First-principles data

We ran DFT-r2SCAN on Cs3SrNp2O9 (P-3m1) and found that its hull distance is 76 meV per atom, its cohesive energy of the solid is 5.23 eV/atom, its electronic DOS g(E_F) is 0.74 per eV per atom, its Sommerfeld parameter γ from the bare DOS at E_F is 26.4 mJ/(mol K²), its volumetric mass density is 6.90 g/cm3 and its ΔH_f (incl. SOC) is -2.733 eV/atom.